{"compound": "orthorhombic Y4O4S3", "space_group": "Amm2", "method": "DFT (r2SCAN)", "K0 [GPa]": 102}
{"compound": "rhombohedral lithium hexachloroniobate (LiNbCl6)", "space_group": "R-3", "system": "vacant lithium site", "method": "r2SCAN+rVV10 with HSE06 band edges", "remark": "The perfect crystal gains by a distortion that a defect or a carrier set off in another calculation, so it is probably unstable at 0 K, and these numbers are for the undistorted form", "PL band width W(300 K) for electron capture by the 0 state [eV]": 0.65}
{"compound": "tetragonal MoPtZn", "space_group": "P4mm", "method": "PET-OMAD-S (machine-learned potential)", "min. optical phonon freq. at Γ (imag. as negative) [cm^-1]": 67.78}
{"compound": "monoclinic Pt7Cu3", "space_group": "C2/m", "method": "DFT (r2SCAN)", "volume-specific absorption cross-section σ_abs/V of a small sphere in H₂O (400–700 nm) [μm²/μm³]": 14, "volume-specific absorption cross-section σ_abs/V of a small sphere in H₂O (700–1350 nm) [μm²/μm³]": 2.3}